Calculated properties

crystal, symmetry, case, theory, result
CsDyS4, P4/nbm, Cl on S's site, r²SCAN+rVV10 with HSE06 band edges, 0–0 transition energy for electron capture starting from charge state 0 1.43 eV; lattice relaxation energy for electron capture by the 0 charge state 0.45 eV; mean energy of the phonons coupled to electron capture by a center of charge 0 29 meV; lower limit of the Huang-Rhys parameter for electron capture at q = 0 15.4; classical CC-diagram barrier to nonradiative electron trapping by a defect of charge 0 0.53 eV; emission maximum assuming radiative electron capture by a center of charge 0 0.98 eV
Gd2CuGa3, No. 156, -, r2SCAN meta-GGA, Gd 5d electron count per atom (filled states) 2.2; barycentre of the filled part of the Gd 5d band referenced to the Fermi energy -2.48 eV; Gd 4f electron count per atom (filled states) 7.0; barycentre of the filled part of the Gd 4f band referenced to the Fermi energy -5.41 eV; Cu 3d electron count per atom (filled states) 9.7; barycentre of the filled part of the Cu 3d band referenced to the Fermi energy -3.20 eV
Sr2MgP2, No. 36, -, r2SCAN meta-GGA, refractive index n_a (E ∥ a) 2.635; refractive index n_b (E ∥ b) 2.588; refractive index for light polarized along the c axis 2.642
C2F6S, No. 11, -, MVS, theoretical energy band gap 5.18 eV